First-principles data

Ru₃Mo in #221 by PBEsol -> unit cell volume (4 atoms) 55.26 Å³, volume per atom 13.82 Å³
ScGaAlN3 in Imm2 by SCAN+rVV10 -> unit cell volume (12 atoms) 116.5 Å³